Calculated properties

cubic Sr₆SnS₈ (Fm-3m) by DFT (PBEsol) -> unit cell volume (60 atoms) 1657 Å³, volume per atom 27.61 Å³
tetragonal SrCaW₂O₈ (I-4) by DFT (PBEsol) -> unit cell volume 326.6 Å³, number of formula units Z 2, volume per atom 13.61 Å³
ZnGeN2 (R3m) by DFT (PBE) -> unit cell volume (hexagonal axes, Z = 3) 143.8 Å³, volume per atom 11.98 Å³
orthorhombic Cd₂ZnSe₃ (Cmc2₁) by DFT (PBEsol) -> unit cell volume (24 atoms) 626.0 Å³
tetragonal Ba₂Ag₄SnAs₃ (P-4m2) by DFT (PBEsol) -> unit cell volume (10 atoms) 232.6 Å³
hexagonal ZrNiAl (P-62m) by PET-OMat-S (machine-learned potential) -> unit cell volume 144.1 Å³, number of atoms in the cell 9, volume per atom 16.01 Å³
GdMgCu (P-62m) by r2SCAN meta-GGA -> unit cell volume 195.2 Å³, number of atoms in the cell 9
trigonal Hg₂GeI₆ (P-3m1) by r2SCAN+D4 -> unit cell volume 332.2 Å³, number of formula units Z 1, volume per atom 36.91 Å³
orthorhombic MgHg₂ZnTe₄ (Pmm2) by AM05 -> unit cell volume (8 atoms) 259.5 Å³, volume per atom 32.44 Å³
MoF6·H2O (C2) by r2SCAN+rVV10 -> unit cell volume 243.2 Å³, number of formula units Z 2
tetragonal CaHgMo₂O₈ (I-4) by r2SCAN meta-GGA -> unit cell volume 311.8 Å³, number of formula units Z 2, volume per atom 12.99 Å³
tetragonal ScCo₂BSi (I4mm) by HSE06 hybrid DFT -> unit cell volume 114.8 Å³, number of formula units Z 2
tetragonal GaAl₃S₄ (I-42m) by MACE-MPA-0 (machine-learned potential) -> unit cell volume 348.6 Å³, number of formula units Z 2
Hf2TaB6 (P6/mmm) by WC -> unit cell volume (9 atoms) 85.51 Å³
monoclinic ZnAsS₃ (C2/m) by r2SCAN+rVV10 -> unit cell volume 415.6 Å³, number of atoms in the cell 20, volume per atom 20.78 Å³
tetragonal Hf₃P₄ (P4/nmm) by r2SCAN+rVV10 -> unit cell volume (70 atoms) 1210 Å³